First-principles data

* 3-fold coordinated vacancy in 4-nm-thick HfO2 on 4.5-nm-thick SiO2: VASP (PBEsol, Makov-Payne) binding energy 0.000 eV, program/erase window 3.57 V, log10 of the retention time in seconds 13.9, log10 of the erase time in seconds 0.454